| Compound | Space group | System | Functional | Result |
|---|---|---|---|---|
| orthorhombic Ti₃Pd₂Pt₃ | Immm | - | r²SCAN | energy above the hull (EAH) 30 meV atom⁻¹; crystal binding energy relative to isolated atoms 5.78 eV/atom; Fermi-level density of states 0.73 per eV per atom; bare linear specific-heat coefficient γ_b 13.84 mJ/(mol K²); calculated density 12.73 g cm⁻³; E_form (SOC) -0.857 eV/atom |
| hexagonal ZrTiVMn₃ | P6₃mc | double counting: fixed, bands: pbesol, kelvin: 600 | PBEsol+DMFT at 600 K with a fixed double counting | DMFT magnetic-ion character of the band-edge states (lesser of the two edge values, 0 if there is no gap or a broad band defines it) 0.00 %; electronic heat capacity coefficient by DMFT 27.0 mJ/(mol K²) |